When Au7 Co1 in I4/mmm is calculated with EAM (force field) (remark: not the ground state), the cell volume V is 259.8 Å³ and the number of atoms in the cell is 16. When Ag2 Cu1 Fr1 Se2 in C2/m is calculated with r2SCAN+rVV10, the cell volume V (Z = 2) is 381.8 Å³. We ran MACE-MPA-0 (machine-learned potential) on Mg2 N4 Si1 Sn1 in I-4 and found that its cell volume V is 201.8 Å³ and its number of formula units Z is 2. We ran MACE-MPA-0 (machine-learned potential) on PbZn2O3 in Immm and found that its cell volume V (12 atoms) is 158.6 Å³.